Computed values

At the r²SCAN level, Na3HgF6 (space group R3) shows a number of electrons in occupied 5d states per Hg atom of 9.6, a normalized first moment of the occupied Hg 5d projected density of states about E<sub>F</sub> of -4.96 eV, a number of electrons in occupied 2p states per F atom of 5.7 and a normalized first moment of the occupied F 2p projected density of states about E<sub>F</sub> of -2.25 eV.
According to r²SCAN, ScTaPt<sub>2</sub>Sn<sub>2</sub> (space group Pmn2<sub>1</sub>) has a number of electrons in occupied 3d states per Sc atom of 1.8, a band center ε_3d − E<sub>VBM</sub> of occupied Sc states of -2.14 eV, a number of electrons in occupied 5d states per Ta atom of 3.8, a band center ε_5d − E<sub>VBM</sub> of occupied Ta states of -2.78 eV, a number of electrons in occupied 5d states per Pt atom of 8.9 and a band center ε_5d − E<sub>VBM</sub> of occupied Pt states of -4.31 eV.
According to r2SCAN+U, BaNdFe<sub>2</sub>O<sub>5</sub> (space group Pmma) has a number of electrons in occupied 5p states per Ba atom of 5.9, a band center ε_5p − E<sub>VBM</sub> of occupied Ba states of -12.50 eV, a number of electrons in occupied 5d states per Nd atom of 1.2, a band center ε_5d − E<sub>VBM</sub> of occupied Nd states of -4.05 eV, a number of electrons in occupied 3d states per Fe atom of 6.0 and a band center ε_3d − E<sub>VBM</sub> of occupied Fe states of -4.79 eV.
At the r²SCAN level, KBaRhO3 (space group C2/m) shows a number of electrons in occupied 2p states per O atom of 5.0 and a band center ε_2p − E<sub>VBM</sub> of occupied O states of -3.26 eV.